Crystal & Symmetry & Case & Functional & Remark & Result \\
\hline
Cs2KLaCl6 & P21/c & - & r²SCAN+rVV10 & - & energy above hull 26 meV/atom; cohesive energy 4.01 eV/atom; density 3.05 g/cm³ \\
Zr$_{2}$HfS$_{6}$ & C2/m, monoclinic & - & r²SCAN+rVV10 & - & energy above hull 1 meV/atom; cohesive energy 5.92 eV/atom; density 4.50 g/cm³; formation energy with spin-orbit coupling -1.798 eV/atom \\
Co2PdPt3 & P-3m1 & - & r2SCAN & - & calculated band gap 0.00 eV \\
Sc$_{2}$Se$_{3}$O$_{10}$ & P2$_{1}$/c, monoclinic & conduction electrons & HSE06 & - & highest power factor over relaxation time (300 K) 8.1 ×10¹⁰ W/(m K² s) \\
SrRhIrGe2 & I-4m2 & - & LDA & - & density of states within about 0.2 eV of the Fermi level 0.281 states/eV per atom \\
VHfO$_{4}$ & P2/c, monoclinic & temperature: 300 & Boltzmann equation in r²SCAN & - & mean width of the phonons, as a share of their frequency, at 300 K by the Boltzmann equation in r2SCAN 1.89 %; share of the lattice thermal conductivity that is tunnelling between modes at 300 K by the Boltzmann equation in r2SCAN 4.96 % \\
HfRuIrAl & F-43m & +2% uniaxial strain along [111] & r2SCAN & - & lowest optical phonon at the zone centre (negative if imaginary) 165.8 cm⁻¹ \\
amorphous As48Ge21Se31 & - & - & r²SCAN with HSE06's shift & a learned potential made the glass & refractive index at 1550 nm 3.293 \\
CuSeS & Pmn21 & - & r2SCAN & - & states at the Fermi level 0.45 per eV per atom \\
KCsH$_{2}$I$_{4}$ & I422, tetragonal & under an applied pressure of 1.5 GPa & HSE06 & - & volume 35.5 Å³ per atom \\
CoFe$_{3}$Sc$_{2}$ & P4$_{3}$32, cubic & - & r2SCAN & - & density 6.05 g/cm³; energy above competing phases -18 meV/atom; cohesive energy 4.71 eV/atom; states at Fermi level 0.35 per eV per atom \\
Ag$_{3}$Pt & Pm$\bar{3}$m, cubic & uniaxial [001] strain of -1% & WC & - & lowest optical phonon at the zone centre (negative if imaginary) 114.6 cm⁻¹ \\